First-principles data

CsPdO6Cl (space group P312) | HSE06+BSE | lowest bright exciton energy 2.502 eV